Calculated properties

Q: What does PBEsol give for TiRhCu2 (I4/mmm, no. 139)?
A: The direction-averaged ρλ is 14.15 10⁻¹⁶ Ω m², the resistivity–mean free path product in the basal plane is 11.50 10⁻¹⁶ Ω m², the (ρλ)_c is 26.27 10⁻¹⁶ Ω m², the Poisson's ratio from the Hill-averaged bulk and shear moduli is 0.342, the polycrystalline longitudinal sound velocity is 5.618 km/s and the transverse acoustic velocity v_T in polycrystalline form is 2.752 km/s.

Task: estimate the PBEsol result for TiRh2Sn (I4/mmm, no. 139).
Answer: direction-averaged ρλ 24.46 10⁻¹⁶ Ω m², resistivity–mean free path product in the basal plane 42.06 10⁻¹⁶ Ω m², (ρλ)_c 13.31 10⁻¹⁶ Ω m², Poisson's ratio from the Hill-averaged bulk and shear moduli 0.329, polycrystalline longitudinal sound velocity 5.560 km/s and transverse acoustic velocity v_T in polycrystalline form 2.808 km/s

Q: What does PBEsol give for TaRuNiCu (I-4m2, no. 119)?
A: The direction-averaged ρλ is 10.04 10⁻¹⁶ Ω m², the resistivity–mean free path product in the basal plane is 13.08 10⁻¹⁶ Ω m², the (ρλ)_c is 6.852 10⁻¹⁶ Ω m², the Poisson's ratio from the Hill-averaged bulk and shear moduli is 0.348, the polycrystalline longitudinal sound velocity is 5.251 km/s and the transverse acoustic velocity v_T in polycrystalline form is 2.535 km/s.